Calculated properties

- TaV6W5 [Immm]: r²SCAN G 51.4 GPa, elastic modulus (E) 144 GPa, Poisson coefficient 0.40, crystallographic density Dx 13.3 g cm⁻³, bulk modulus B 247 GPa, universal anisotropic index 0.94
- rhombohedral Na5CuSb2 [R-3m]: r²SCAN G 8 GPa, elastic modulus (E) 21 GPa
- monoclinic Ag2CuCoO4 [P2/m]: r2SCAN+U G 49 GPa, elastic modulus (E) 135 GPa
- monoclinic Sr2GaSiP [P2_1/m]: r2SCAN+rVV10 G 24.0 GPa, elastic modulus (E) 60.4 GPa, Poisson coefficient 0.26, crystallographic density Dx 3.63 g cm⁻³, bulk modulus B 40.4 GPa, universal anisotropic index 0.59